DFT (r2SCAN) run on orthorhombic V₄CrRu [Cmmm] finished: conventional cell volume = 154.2 Å³, number of atoms in the cell = 12
DFT (PBEsol) run on monoclinic GaB₃N₄ [Cm] finished: volume of the unit cell (16 atoms) = 114.9 Å³, volume per atom = 7.183 Å³
r2SCAN+rVV10 run on tetragonal Tl₂HgSnSe₄ [I4̄2m] finished: unit cell volume (16 atoms) = 446.9 Å³
rev-vdW-DF2 run on AlTeBr [P-1] finished: unit-cell volume (Z = 2) = 193.5 Å³
optPBE-vdW run on Sr2ZnAl6 [C2/m] finished: cell volume V = 399.4 Å³, number of atoms in the cell = 18
r2SCAN+U run on cubic CeCu₃Co₄O₁₂ [Im3̄] finished: unit-cell volume (Z = 2) = 365.6 Å³, volume per atom = 9.140 Å³
SevenNet-0 (machine-learned potential) run on monoclinic Hf₃SnO₂ [C2/m] finished: cell volume V = 380.4 Å³, number of formula units Z = 4
DFT-LDA run on trigonal HfSiC₂ [P3m1] finished: unit cell volume = 101.7 Å³, number of formula units Z = 2, volume per atom = 12.72 Å³
DFT (r2SCAN) run on monoclinic Gd₂CoSi₂ [C2/m] finished: conventional cell volume = 386.8 Å³, number of atoms in the cell = 20
DFT-LDA run on tetragonal plutonium ditelluride [P4/nmm] finished: unit cell volume (Z = 2) = 161.3 Å³
DFT (r2SCAN) run on rhombohedral La₃BiS₆ [R3̄] finished: volume of the conventional unit cell (hexagonal axes) = 1784 Å³, number of atoms in the cell = 60, volume per atom = 29.74 Å³
DFT (r2SCAN) run on rhombohedral Na₂PbV₂O₇ [R32] finished: unit cell volume (hexagonal axes) = 676.4 Å³, number of atoms in the cell = 36